Calculated properties

r2SCAN predicts that ScAu₂Zn₄ [P4₂/mnm] has a ΔEf of -0.36 eV/atom.
r²SCAN+rVV10 gives ThPo₂Cl₂ [C2/m] a bandwidth of hyperbolic dispersion of 1.13 eV and a mean imaginary part of the interband dielectric function from 800 to 2500 nm of 7.3.
PBEsol gives BaMgF2 [R-3m] a density of electronic states g(E) within roughly 0.2 eV on either side of the Fermi level of 0.123 states/eV per atom, a Voigt–Reuss–Hill shear modulus of 16.81 GPa, an aggregate Young's modulus Y (VRH) of 44.71 GPa, a C11 of 67.18 GPa, a C12 of 33.89 GPa and a C13 of 31.50 GPa.
r2SCAN gives YNiSi₃ [Cmmm] a volumetric mass density of 4.74 g/cm^3, an energy above the convex hull of competing phases of -12 meV per atom, a cohesive energy Ec of 5.26 eV/atom and a density of states at the Fermi level of 0.25 per eV per atom.
PBEsol predicts that Sr₂ZnPBi [P2₁/m] has a theoretical minimum vertical band gap of 0.267 eV.
r2SCAN gives ZnInF₄ [P1] an electron effective mass at 10° from [110] of 0.45 mₑ, an electron effective mass at 10° from [011] of 1.3 mₑ and an electron effective mass at 19° from [11̄1] of 4.0 mₑ.
r2SCAN gives ScCu3AlO6 [R3m] a density of electronic states g(E) within roughly 0.4 eV on either side of the Fermi level of 0.421 states/eV per atom, a degree of spin polarisation around EF of -80.32 % and a largest single-site spin moment (m_max) of 0.673 Bohr magnetons.
r2SCAN predicts that Sn₂Ge₃C [P3m1] has a ΔEf of 0.41 eV/atom.
r2SCAN predicts that a vacancy on the B sublattice adjacent to a H interstitial in c-boron nitride has a (0/1+) thermodynamic transition level above the valence band edge of -0.15 eV, an acceptor ionization energy (1−/0) of 1.42 eV and a (2−/1−) thermodynamic transition level above the valence band edge of 2.10 eV.
r²SCANh predicts that Cs₈PtSn₇I₈O₄₈ [P312] has a theoretical energy gap of 3.46 eV.
HSE06 predicts that Li₂Mn(AsO₄)(CO₃) [P2₁/m] has a theoretical energy gap of 2.94 eV.
r2SCAN gives PtAuGa₄ [P4/mmm] a wavelength of the reflectance dip of 480 nm and a reflectivity at the dip of 45 %.
r²SCAN+U gives BiMn(BO₃)₂ [P1̄] a Neel temperature of 7.4 K, a MFA critical temperature Tc of 12 K, a Curie–Weiss temperature of 3.9 K, a spin wave (SW) bandwidth WSW of 2.7 meV and a maximum spin-wave velocity of 0.56 km s⁻¹.
MS-B86bl gives HfNi2Si2 [I4/mmm] (-2% uniaxial strain along [001]) a density of electronic states g(E) within roughly 0.2 eV on either side of the Fermi level of 0.466 states/eV per atom, an E_strain of 2.336 meV per atom and a uniaxial stress (+ tensile, − compressive) of -3.141 GPa.
HSE06 predicts that Hf₂V₃Pt [R3̄m] (+0.75% uniaxial strain along [0001]) has a theoretical energy gap of 0.00 eV.
r2SCAN predicts that D019 MoCo3 [P63/mmc] has a n(Mo 4d) per atom summed over filled states of 5.4, a centroid of the occupied Mo 4d PDOS (EF = 0) of -3.28 eV, a n(Co 3d) per atom summed over filled states of 7.8 and a centroid of the occupied Co 3d PDOS (EF = 0) of -2.34 eV.
r²SCAN+rVV10 gives BiMnSn₂Te₅ [P2₁] a largest magnetic moment from the spin density integrated over an atomic sphere of 3.92 Bohr magnetons and an altermagnetic stabilisation energy, min E_other − min EAM of -40 meV per magnetic atom.
r²SCAN with HSE06 band edges predicts that the W₃Pb/a-SiO₂ interface (remark: a learned potential made the glass; doubtful) has a hole Schottky barrier of 4.97 eV.
r2SCAN predicts that Na2MgH4 [I41/acd] has an electron eff. mass (ab plane) of 0.57 mₑ and an electron mass parallel to the c-axis of 0.76 mₑ.
HSE12s gives V2Ni [I4/mmm] a theoretical energy gap of 0.00 eV.
r2SCAN predicts that La6FeRh2 [P21/c] has a mean Bader atomic volume of lanthanum of 29.8 Å3, a mean Bader atomic volume of iron of 22.2 Å3 and a mean Bader atomic volume of rhodium of 32.2 Å3.
WC gives a TiSiGe(010) slab [Fdd2] (6.5 Å film) a work function φ of 3.82 eV.
PBEsol+SOC predicts that HfZr₂N [Cmc2₁] has a ⟨v_F²⟩^(1/2) of 0.25 ×10⁶ m/s, an Allen–Dynes logarithmically averaged phonon energy of 20 meV, a ħω̄_2 of 28 meV, a product λ⟨ω²⟩ of electron-phonon coupling strength and mean-square phonon energy of 280 meV², an energy below which phonons contribute 50% of the EPC constant λ of 19 meV and a ħω_max of 67 meV.
r²SCAN+SOC gives electrons in ZrPdGe [Pnma] (remark: The undoped crystal's own electrons and holes change the coefficient by 10 μV/K or more up to 10²⁰ per cm³ at 300 K, up to 10²¹ at 600 K and up to 10²¹ at 900 K, and the second set's often at heavier doping and lower temperature too. Those values hang on the overlap, and on giving electrons and holes the same relaxation time. HSE06 gives these bands no gap) a S at carrier concentration 1e+18 cm⁻³ and T = 300 K of -24 μV/K, a S at carrier concentration 1e+19 cm⁻³ and T = 300 K of -26 μV/K, a S at carrier concentration 1e+20 cm⁻³ and T = 300 K of -33 μV/K and a S at carrier concentration 1e+21 cm⁻³ and T = 300 K of -41 μV/K.
r2SCAN gives Ta₂AuZn [Cmm2] a density of electronic states at εF of 0.59 per eV per atom.
r²SCAN+rVV10 gives Ca₄SbS₂ [Cmcm] an interstitial electron count per f.u. of 0.34.
r²SCAN with HSE06 band edges predicts that Ga-site Sb in ZB gallium monoarsenide (in the growth that favours it most) has a defect formation energy with EF halfway between the VBM and CBM of 1.61 eV.
r²SCAN+rVV10 gives Cs₂Na₁₂Te₇ [P6̄] a mean Bader atomic volume of cesium of 41.4 Å3, a mean Bader atomic volume of sodium of 11.0 Å3 and a mean Bader atomic volume of tellurium of 64.8 Å3.
TASK gives SiBCP [R3m] a theoretical Eg^dir − Eg (TASK) of 2.01 eV.
r2SCAN predicts that KRbH₂F₄ [I422] (at 8 GPa) has a lowest zone-center optical phonon frequency (negative if imaginary) of 42.08 cm-1, a one-third of the trace of the high-frequency dielectric tensor of 2.036, an isotropically averaged refractive index n(λ → ∞) of 1.427 and a linear birefringence (e-ray index minus o-ray index) of -0.017.
PBEsol predicts that Ga₂AlP₂As [P3̄m1] (at 1.5 GPa) has a density of electronic states g(E) within roughly 0.2 eV on either side of the Fermi level of 0.418 states/eV per atom.
r²SCAN+U gives NiGa2CrO6 [C2/c] a Ni atomic magnetic moment μ(Ni) of 1.65 Bohr magnetons and a Cr atomic magnetic moment μ(Cr) of 1.86 Bohr magnetons.